Calculated properties

According to r2SCAN, tetragonal Co₂Ti₃Zn (space group #123) has a lightness (L*) of 74, a redness (a*) of 2, a b* of -3 and a CIELAB chroma C* of 4. At the r2SCAN level, hexagonal AlC₂SnV₄ (space group #187) shows a lightness (L*) of 77, a redness (a*) of 0.00, a b* of 4 and a CIELAB chroma C* of 4. According to r2SCAN, Ta2RhC (space group R-3m) has a lightness (L*) of 79, a redness (a*) of -3, a b* of 8 and a CIELAB chroma C* of 9. At the r2SCAN+rVV10 level, monoclinic Ag₃Br₂Cl₆Zr (space group #12) shows a lightness (L*) of 42, a redness (a*) of -3, a b* of -9 and a CIELAB chroma C* of 10. According to r2SCAN, orthorhombic GeHfNb (space group #62) has a lightness (L*) of 76, a redness (a*) of 0.00, a b* of 3 and a CIELAB chroma C* of 3. At the r2SCAN+rVV10 level, monoclinic InPSr₃ (space group #12) shows a lightness (L*) of 70, a redness (a*) of -2, a b* of 4 and a CIELAB chroma C* of 4. At the r2SCAN level, orthorhombic PdSi₂Sr (space group #63) shows a lightness (L*) of 70, a redness (a*) of 6, a b* of 8 and a CIELAB chroma C* of 10. According to r2SCAN, tetragonal Cu₂InLaSn (space group #129) has a lightness (L*) of 75, a redness (a*) of 0.00, a b* of 3 and a CIELAB chroma C* of 3. According to r2SCAN, monoclinic Al₃Si₂Tb₂ (space group #12) has a lightness (L*) of 80, a redness (a*) of 0.00, a b* of -1 and a CIELAB chroma C* of 1. At the r2SCAN level, tetragonal Ga₂HfRh₅Y₂ (space group #127) shows a lightness (L*) of 75, a redness (a*) of 2, a b* of 13 and a CIELAB chroma C* of 13. At the r2SCAN level, monoclinic Rh₂Sr₅Zn₅ (space group #12) shows a lightness (L*) of 78, a redness (a*) of 0.00, a b* of 1 and a CIELAB chroma C* of 2. At the r2SCAN level, rhombohedral Ca₃Pd₂Zn₇ (space group #166) shows a lightness (L*) of 88, a redness (a*) of -1, a b* of 10 and a CIELAB chroma C* of 10. At the r2SCAN level, tetragonal Cu₃Pt₄Sb (space group #139) shows a lightness (L*) of 79, a redness (a*) of 2, a b* of 0.00 and a CIELAB chroma C* of 2. At the r2SCAN level, orthorhombic GaZr (space group #63) shows a lightness (L*) of 70, a redness (a*) of 6, a b* of -1 and a CIELAB chroma C* of 6. At the r2SCAN level, tetragonal IrZn₃ (space group #139) shows a lightness (L*) of 76, a redness (a*) of 0.00, a b* of 5 and a CIELAB chroma C* of 5. At the r2SCAN level, Pd8Ge2P (space group C2/m) shows a lightness (L*) of 78, a redness (a*) of -1, a b* of 4 and a CIELAB chroma C* of 5. According to r2SCAN+rVV10, tetragonal HgOPb (space group #129) has a lightness (L*) of 68, a redness (a*) of 1, a b* of -10 and a CIELAB chroma C* of 10. According to r2SCAN, rhombohedral GaRh₂Sc₄Zn (space group #166) has a lightness (L*) of 62, a redness (a*) of 10, a b* of -10 and a CIELAB chroma C* of 14. According to r2SCAN, tetragonal Pt₆SnTe₂ (space group #107) has a lightness (L*) of 82, a redness (a*) of -2, a b* of 6 and a CIELAB chroma C* of 6. At the r2SCAN level, hexagonal Al₃Nb₂Pt (space group #194) shows a lightness (L*) of 77, a redness (a*) of 0.00, a b* of -1 and a CIELAB chroma C* of 1. According to r2SCAN, InGaSn (space group Fmmm) has a lightness (L*) of 95, a redness (a*) of 0.00, a b* of -1 and a CIELAB chroma C* of 1. According to r2SCAN, tetragonal La₂Pt₃ScSi₄ (space group #115) has a lightness (L*) of 73, a redness (a*) of 4, a b* of -2 and a CIELAB chroma C* of 4. At the r2SCAN+rVV10 level, orthorhombic AsTe₂ (space group #62) shows a lightness (L*) of 76, a redness (a*) of 2, a b* of -3 and a CIELAB chroma C* of 3. According to r2SCAN, tetragonal Fe₅Si (space group #123) has a lightness (L*) of 79, a redness (a*) of 2, a b* of 2 and a CIELAB chroma C* of 3.